[PET-OMat-S (machine-learned potential)] tetragonal SrRu2SiP [I4mm, No. 107]: unit cell volume = 182.3 Å³, number of atoms in the cell = 10
[LDA] rhombohedral RbBrI6 [R-3m, No. 166]: volume of the conventional unit cell (hexagonal axes) = 1004 Å³, number of atoms in the cell = 24
[r²SCAN+rVV10] monoclinic Tl2PtI5Cl [P21, No. 4]: unit-cell volume (Z = 2) = 616.5 Å³
[r²SCAN+rVV10] orthorhombic Mg2CdTeS2 [Cmc21, No. 36]: cell volume (24 atoms) = 630.0 Å³
[MACE-MPA-0 (machine-learned potential)] Ag2Se [Cmcm] (remark: doubtful: it relaxed to a cell whose proportions differ from the given one's by over 8%): cell volume = 299.2 Å³, number of formula units Z = 4
[r²SCAN+rVV10] monoclinic KRaTaS4 [P21/m, No. 11]: cell volume V (Z = 2) = 426.2 Å³
[r2SCAN] monoclinic Li2CrMoS4 [P2/m, No. 10]: unit cell volume (8 atoms) = 133.5 Å³, volume per atom = 16.69 Å³
[PBEsol] cubic ScRh3C [Pm-3m, No. 221]: unit cell volume = 66.25 Å³, number of formula units Z = 1
[rVV10] hexagonal TiCu [P63/mmc, No. 194]: unit cell volume (4 atoms) = 66.20 Å³, volume per atom = 16.55 Å³
[MS-B86bl] rock-salt CdS [Fm-3m]: unit-cell volume = 165.6 Å³, number of formula units Z = 4, volume per atom = 20.70 Å³
[r²SCAN+rVV10] monoclinic WMo2STe3Se2 [Cm, No. 8]: unit-cell volume = 420.2 Å³, number of atoms in the cell = 18
[r2SCAN] RhNiSiGe3 [Cm]: cell volume = 187.0 Å³, number of formula units Z = 2
[r²SCAN-L] orthorhombic Ag2PdPt5 [Amm2, No. 38]: unit cell volume (16 atoms) = 257.5 Å³, volume per atom = 16.10 Å³
[rSCAN] galena (lead(II) sulfide) [Fm-3m, No. 225]: conventional cell volume = 212.4 Å³, number of formula units Z = 4
[PET-MAD-S 1.6+D3(BJ) (machine-learned potential)] YGaTe3 [Cmc21]: volume of the unit cell = 674.9 Å³, number of atoms in the cell = 20, volume per atom = 33.75 Å³
[HSE06] In3N2P [Cmc21]: volume of the conventional unit cell (Z = 4) = 438.7 Å³